Computed values

compound & symmetry & functional & remark & total magnetic moment [μB per formula unit] \\
\hline
Rb$_5$KF$_5$ & C2/m, No. 12 & r2SCAN+rVV10 & - & 0.9 \\
Gd4As3 & I-43d & r2SCAN+rVV10 & - & 30.96 \\
IrLa$_6$O$_{12}$ & #148 & DFT (r2SCAN) & - & 0.00 \\
O$_9$Ti$_3$Y$_2$ & #26 & DFT (r2SCAN) & - & 0.00 \\
AlCoMoTi$_3$ & #38 & MS-PBEl & another spin order may be lower & 0.65 \\
IrTa$_6$W$_5$ & #12 & DFT (r2SCAN) & - & 0.00 \\
CrPt$_{14}$V & #123 & DFT (r2SCAN) & - & 0.00 \\
copper(II) stannate (CuSnO$_3$) & #2 & r2SCAN+U & - & 0.00 \\
N$_5$Ta$_2$Ti$_3$ & #187 & DFT-PBEsol & another spin order may be lower & 1.00 \\
NiTiZr & #63 & DFT (r2SCAN) & - & 0.00 \\
Al2TeS4 & I4/m & r2SCAN+rVV10 & - & 0.00 \\
AgP$_2$Se$_6$V & #5 & rev-vdW-DF2 & - & 2.0 \\
Fe4Co4Pt & Imm2 & DFT-PBEsol & another spin order may be lower & 16.91 \\
GeMg$_4$S$_5$ & #166 & DFT (r2SCAN) & - & 0.00 \\
Cu$_2$Li$_4$NiO$_5$ & #47 & DFT (r2SCAN) & - & 0.00 \\
Ra3(O2)F4 & C2/m & r2SCAN+rVV10 & - & 0.00 \\
AuBr$_2$Rb & #166 & r2SCAN+rVV10 & - & 0.00 \\
YGa & Cmcm & r2SCAN0 & - & 0.2 \\
rock salt scandium monocarbide & - & DFT (r2SCAN) & - & 0.00 \\
Co$_3$HoO$_6$ & #12 & DFT (r2SCAN) & 4f moments left out & 0.00 \\
NaGdRu4P4 & P4/mmm & DFT (r2SCAN) & - & 0.00 \\
Ba2ZrReO6 & I4/mcm & DFT (r2SCAN) & - & 0.00 \\
lead bismuth oxyiodide (PbBiO$_2$I) & #63 & hybrid DFT (HSE06) & - & 0.00 \\
Ba$_2$Cd$_2$CrO$_2$Sb$_2$ & #139 & DFT (r2SCAN) & - & 0.00 \\
AgCuF$_6$Rb$_2$ & #225 & r2SCAN+U & - & 0.00 \\
B$_6$LuTa$_2$ & #191 & DFT (r2SCAN) & - & 0.00 \\
BaFPZn & #129 & hybrid DFT (HSE06) & - & 0.00 \\
Cr$_7$Ir & #139 & DFT (LDA) & doubtful; another spin order may be lower & 1.97 \\
NpRu$_2$Si$_2$ & #139 & r2SCAN+SOC & other calculations of this phase find no net moment & 3.49 \\
CoGaMnPt & #216 & mBEEF & - & 5.12 \\
MnOsSe$_2$ & #115 & MS0 & another spin order may be lower & 2.50 \\
CsMnSb & #129 & r2SCAN+rVV10 & - & 0.00 \\